At the PET-OMat-S (machine-learned potential) level, ilmenite-type ZnGeO₃ shows a cell volume (hexagonal axes, 30 atoms) of 310.2 Å³.